Calculated properties

Compound; Space group; Theory; Bulk modulus B [GPa]
Mg-Ir-Zn compound MgIr₂Zn₆; R3̄m; DFT-r2SCAN; 148